DFT results

SbAs3Se6 (P2_1/m), Er substituting for Sb, in the growth environment that most promotes this defect by r2SCAN+rVV10 with HSE06 band edges -> formation energy with Fermi level in mid gap 0.41 eV
CdSbP (C2), P vacancy, in the growth that favours it most by r2SCAN+rVV10 with HSE06 band edges -> formation energy with Fermi level in mid gap 1.04 eV
Mg6CdZnO8 (P4/mmm), Al on Mg's site, site 1b at 0 0 0.5, in the growth that favours it most by r2SCAN with HSE06 band edges -> formation energy with Fermi level in mid gap 1.26 eV
Cu2ScInO4 (P-3m1), In on Sc's site, in the growth that favours it most by r2SCAN with HSE06 band edges -> formation energy with Fermi level in mid gap 0.28 eV